DFT results

At the PBEsol level, Ta4InSnC2 (space group P-6m2) shows a volume of the conventional unit cell (Z = 1) of 122.7 Å³.

At the revPBE level, Ba2TiSnO6 (space group Fm-3m) shows a volume of the conventional unit cell of 568.3 Å³, a number of atoms in the cell of 40 and a volume per atom of 14.21 Å³.